Calculated properties

- Ba3Sc4O9 (R-3m): HSE calculated electronic band gap 4.95 eV
- Y2Rh2Si3 (#63): r²SCAN unscreened plasma energy of the conduction electrons 2.98 eV, lowest of the three principal unscreened plasma energies 2.24 eV, lowest bulk plasmon energy 17.11 eV, localised surface plasmon Q factor (−ε1/ε2) for 633 nm light 0.13, αs (opaque sample) 47 %, light transmittance τv of a 10 nm layer 30 %
- C5H7Cl4N2Sb (#14): r2SCAN+rVV10 Vzz at the Sb nucleus -20.0 ×10²¹ V/m², ηQ(Sb) 0.27, abs(CQ) for Sb 263 MHz, position of the highest-frequency peak in the antimony NQR spectrum 77.8 MHz
- w-BN, -1.2% uniaxial strain along [11-20]: r²SCAN strain averaged over the two transverse directions 0.111 %